TiGe (Pnma, No. 62) | r²SCAN | L* (CIELAB colour): 75 | color coordinate a*: 1 | yellowness (b*): 7 | CIE 1976 a,b chroma: 7
Pd6Au5S (Immm, No. 71) | r²SCAN | L* (CIELAB colour): 80 | color coordinate a*: 1 | yellowness (b*): 6 | CIE 1976 a,b chroma: 6